Simulation summary

1:2 ordered perovskite barium magnesium niobate / RPBE / volume of the conventional unit cell (15 atoms): 216.3 Å³ / volume per atom: 14.42 Å³
calcium perrhenate in #164 / r2SCAN meta-GGA / volume of the conventional unit cell: 205.3 Å³ / number of formula units Z: 1 / volume per atom: 18.66 Å³
NiRu4Al5 in P3m1 / PET-OMat-S (machine-learned potential) / volume of the conventional unit cell (10 atoms): 141.3 Å³
SrCaPt3O8 in #160 / DFT (PBE) / volume of the conventional unit cell (hexagonal axes): 551.2 Å³ / number of atoms in the cell: 39
TaWS2Se2 in #156 / r²SCAN+D3(BJ) / volume of the conventional unit cell (12 atoms): 239.5 Å³ / volume per atom: 19.96 Å³
B20 RuGe / PET-MAD (a learned potential that was trained on r²SCAN), at its own relaxed structure and not DFT's / volume of the conventional unit cell (8 atoms): 115.5 Å³ / volume per atom: 14.44 Å³
Mg6Rh2Pt in #164 / SOGGA11 / volume of the conventional unit cell (Z = 1): 158.5 Å³ / volume per atom: 17.61 Å³
LiBiO3 in Pnna / r²SCAN+rVV10 / volume of the conventional unit cell (20 atoms): 240.6 Å³ / volume per atom: 12.03 Å³
HfZrCoNi in Amm2 / r2SCAN meta-GGA / volume of the conventional unit cell: 128.9 Å³ / number of formula units Z: 2
Nb3W2Mo in #99 / PET-OMAD-S (machine-learned potential) / volume of the conventional unit cell (6 atoms): 98.92 Å³ / volume per atom: 16.49 Å³
Mg4TaN4 in C2 / r2SCAN meta-GGA / volume of the conventional unit cell: 851.0 Å³ / number of formula units Z: 8 / volume per atom: 11.82 Å³
NpNi2 in #166 / DFT (PBEsol) / volume of the conventional unit cell (hexagonal axes, 18 atoms): 248.7 Å³ / volume per atom: 13.82 Å³